Computed values

1. CaAuSi2 [P21/m]: r²SCAN E_hull 62 meV per atom, cohesion energy 4.21 eV per atom, Fermi-level density of states 0.21 per eV per atom, bare electronic specific heat coefficient γ 2.00 mJ/(mol K²), mass density 6.22 g cm⁻³, E_form (SOC) -0.512 eV per atom
2. hexagonal Al6FeGe2 [#189]: r²SCAN E_hull 81 meV per atom, cohesion energy 3.80 eV per atom, Fermi-level density of states 0.18 per eV per atom, bare electronic specific heat coefficient γ 3.78 mJ/(mol K²), mass density 4.24 g cm⁻³
3. monoclinic AgLa2Te4 [#11]: r2SCAN+rVV10 E_hull 69 meV per atom, cohesion energy 4.43 eV per atom, Fermi-level density of states 0.11 per eV per atom, bare electronic specific heat coefficient γ 1.75 mJ/(mol K²), mass density 6.79 g cm⁻³, E_form (SOC) -1.332 eV per atom
4. orthorhombic Sn2AlCaBa2 [#72]: r²SCAN E_hull 107 meV per atom, cohesion energy 3.32 eV per atom, Fermi-level density of states 0.52 per eV per atom, bare electronic specific heat coefficient γ 7.32 mJ/(mol K²), mass density 4.57 g cm⁻³, E_form (SOC) -0.614 eV per atom